Calculated properties

## NbIr in Cmmm
HSE12s results
wavenumber of the lowest-lying optical phonon at the Brillouin zone centre (negative if imaginary): 102.0 cm^-1

## Th2Ni2Te in C2/m
r2SCAN results
reflectance at 450 nm: 44 %
reflectance at 550 nm: 42 %
reflectance at 633 nm: 41 %
reflectance at 650 nm: 41 %